Calculated properties

Formula  Space group  Case  Functional  Remark  Result
monoclinic HfO₂  -  Sn incorporated on the Hf sublattice adjacent to S incorporated on the O sublattice  HSE06  a level of S_O–Sn_Hf may be missing  complex binding energy for E_F at midgap (energy cost of separating the pair) 0.74 eV; complex binding energy for E_F at the CBM (energy cost of separating the pair) 0.52 eV; complex binding energy for neutral pair from neutral constituents (energy cost of separating the pair) 0.74 eV
α-Al₂O₃  -  Al vacancy adjacent to Cl incorporated on the O sublattice  HSE06  Cl_O–v_Al can rearrange into a lower defect; v_Al can rearrange into a lower defect  complex binding energy for E_F at midgap (energy cost of separating the pair) 2.93 eV; complex binding energy for neutral pair from neutral constituents (energy cost of separating the pair) 9.74 eV
monoclinic Ga₂O₃  -  Li incorporated on the Ga sublattice adjacent to Li incorporated on the Ga sublattice  PBE0  the host may rearrange around Li_Ga–Li_Ga(+1)  complex binding energy for (Li_Ga-Li_Ga)⁺ from Li_Ga⁰ + Li_Ga⁺ (energy cost of separating the pair) 2.02 eV
alpha-quartz O₂Si  -  Si vacancy adjacent to F incorporated on the O sublattice  HSE06  the host may rearrange around F_O(0)  complex binding energy for neutral pair from neutral constituents (energy cost of separating the pair) 5.82 eV
ordered Hf₀.₅Zr₀.₅O₂  Pc  Y incorporated on the Hf sublattice adjacent to Ga incorporated on the Hf sublattice, modeled as an ordered alloy  r²SCAN  the host may rearrange around Ga_Hf–Y_Hf(+1); the host may rearrange around Ga_Hf(+1)  complex binding energy for (Ga_Hf-Y_Hf)⁺ from Ga_Hf⁺ + Y_Hf⁰ (energy cost of separating the pair) 0.43 eV
diamond cubic Si  Fd-3m  P on Si's site next to Zn on Si's site  r²SCAN  -  complex binding energy for (P_Si-Zn_Si)⁰ from P_Si⁺ + Zn_Si⁻ (energy cost of separating the pair) 1.04 eV; complex binding energy for (P_Si-Zn_Si)⁻ from P_Si⁺ + Zn_Si²⁻ (energy cost of separating the pair) 1.31 eV